Simulation summary

tetragonal Cd3SeTe2 (space group I-4m2); Stillinger-Weber (force field); cell volume V (Z = 2) 381.5 Å³
C8H20N22O6 (space group P-1); r2SCAN+rVV10; unit-cell volume (56 atoms) 486.6 Å³
Au2SiSe2S (space group Cmc21); GGA-PBEsol; cell volume V (Z = 4) 604.9 Å³
Nowotny–Juza lithium zinc phosphide; vdW-DF3-opt2; unit cell volume (Z = 4) 186.1 Å³
monoclinic ordered YSi1.25Ge0.75 (space group C2); SevenNet-l3i5 (machine-learned potential); unit cell volume (24 atoms) 493.9 Å³; volume per atom 20.58 Å³
Tl2MnCr2O6 (space group Pnma); r2SCAN+rVV10; unit-cell volume 575.5 Å³; number of atoms in the cell 44
orthorhombic YSeI (space group Pmmn); r2SCAN+rVV10; unit cell volume (Z = 2) 210.7 Å³; volume per atom 35.12 Å³
Na3Ca3Sb2Bi (space group P-62m); HSE; volume of the conventional unit cell 265.4 Å³; number of formula units Z 1; volume per atom 29.49 Å³
ZrFe2Pd9 (space group P4/mmm); GGA-PBEsol; unit cell volume 175.0 Å³; number of formula units Z 1
monoclinic TiV3Co4Si4 (titanium vanadium cobalt silicide) (space group Pm); GGA-PBEsol; cell volume (12 atoms) 142.8 Å³
orthorhombic ordered Ta0.5Nb0.5Ni3 (space group Pmm2); r²SCAN; conventional cell volume 96.08 Å³; number of atoms in the cell 8; volume per atom 12.01 Å³
cubic Cs2LiLaI6 (cesium lithium lanthanum iodide) (space group Fm-3m); r²SCAN; cell volume 1836 Å³; number of formula units Z 4; volume per atom 45.91 Å³
alpha′-Ag3In (space group Pm-3m); GGA-PBEsol; unit cell volume 70.85 Å³; number of formula units Z 1; volume per atom 17.71 Å³
ZrSi2 (space group P6222); HSE; unit cell volume (Z = 3) 148.1 Å³
orthorhombic Hf-Pt-Zn compound HfPtZn (space group Pnma); r²SCAN; cell volume (12 atoms) 205.4 Å³; volume per atom 17.12 Å³
Mg2Cd4SeTe5 (space group P3m1); GGA-PBEsol; unit cell volume 393.2 Å³; number of atoms in the cell 12; volume per atom 32.77 Å³